Computed values

PET-MAD-S 1.6 (machine-learned potential) run on InO₆Pb₂V (Amm2, No. 38) finished: unit-cell volume (20 atoms) = 286.0 Å³
r²SCAN+rVV10 run on CsLuSe₅Zn₃ (R3m, No. 160) finished: unit cell volume (hexagonal axes) = 768.0 Å³, number of formula units Z = 3
r²SCAN run on AlCu₃O₆ (Pmmn, No. 59) finished: unit cell volume = 194.2 Å³, number of formula units Z = 2
LDA run on gallium phosphide (R3̄m, No. 166) finished: conventional cell volume (hexagonal axes, 12 atoms) = 237.1 Å³
HSE06 run on CuF₆KZn (F4̄3m, No. 216) finished: unit cell volume = 484.2 Å³, number of formula units Z = 4
r²SCAN+rVV10 run on Br₅HgRbSr (C2/c, No. 15) finished: unit cell volume = 1210 Å³, number of atoms in the cell = 32
GFN1-xTB (tight binding) run on C₆PbSi₅ (P3m1, No. 156) finished: volume of the unit cell (Z = 1) = 146.0 Å³
GGA-PBEsol run on CaSnSr (F4̄3m, No. 216) finished: cell volume = 455.7 Å³, number of atoms in the cell = 12, volume per atom = 37.98 Å³
HSE06 run on spinel tin nitride finished: unit cell volume (Z = 8) = 728.6 Å³
HSE06+D3 run on LiOTl (P6₃mc, No. 186) finished: unit cell volume (Z = 2) = 97.17 Å³, volume per atom = 16.20 Å³
r²SCAN+rVV10 run on Li₆O₄Zn (P4₂/nmc, No. 137) finished: volume of the unit cell = 192.9 Å³, number of atoms in the cell = 22, volume per atom = 8.770 Å³
HSE06 run on HfSi₂Ti (C2, No. 5) finished: volume of the unit cell = 126.7 Å³, number of formula units Z = 2, volume per atom = 15.84 Å³
r²SCAN+rVV10 run on Ag2CdGeTe4 (I-4) finished: unit cell volume = 506.7 Å³, number of formula units Z = 2
LDA run on CaO₂Sr (P4/mmm, No. 123) finished: conventional cell volume = 59.11 Å³, number of formula units Z = 1
r²SCAN run on NbPt (Pmma) finished: cell volume V (4 atoms) = 64.89 Å³
GGA-PBEsol run on HgMgSeTe (P3m1, No. 156) finished: volume of the unit cell = 123.6 Å³, number of formula units Z = 1